Computed values

- NaK2As (F-43m, cubic): PBEsol unit cell volume (Z = 4) 452.4 Å³
- BiAlCl6 (R-3): PBEsol unit cell volume (hexagonal axes, Z = 3) 576.0 Å³
- CuMg2 (Fddd, orthorhombic): r²SCAN unit cell volume 851.5 Å³, number of formula units Z 16
- TiGeO4 (P-421m, tetragonal): PBEsol unit cell volume (12 atoms) 118.8 Å³
- LaSn2Te4 (Cmcm): r²SCAN+rVV10 unit cell volume 929.0 Å³, number of atoms in the cell 28
- Ta2LiNaO6 (Cmmm, orthorhombic): SevenNet-0 (machine-learned potential) unit cell volume 238.7 Å³, number of formula units Z 2
- Fe2NpSi2 (I4/mmm, tetragonal): LDA unit cell volume (Z = 2) 138.0 Å³
- Ca4H6BrCl (C2/m, monoclinic): PBEsol (remark: doubtful: it relaxed to a cell whose proportions differ from the given one's by over 8%) unit cell volume 335.3 Å³, number of atoms in the cell 24
- C10H10Cl5FeN2 (Ama2): r²SCAN+rVV10 unit cell volume (112 atoms) 1371 Å³
- CuAl (Pm-3m): r²SCAN unit cell volume 25.84 Å³, number of formula units Z 1
- BiLi2Cs (Pmmn, orthorhombic): PBEsol+SOC unit cell volume 260.1 Å³, number of atoms in the cell 8
- Ag2Ti (P6/mmm, hexagonal): HSE06 unit cell volume (3 atoms) 51.31 Å³
- CaLiN (P42/mmc, tetragonal): LDA unit cell volume (6 atoms) 87.95 Å³
- Sn2Pd2Nd (I4/mmm, tetragonal): PBEsol unit cell volume (10 atoms) 222.5 Å³
- calcium metatantalate (CaTa2O6) (P4/mmm, tetragonal): PBEsol unit cell volume 120.8 Å³, number of atoms in the cell 9
- BiSbNb2O8 (Cm): LDA unit cell volume 312.9 Å³, number of formula units Z 2, volume per atom 13.04 Å³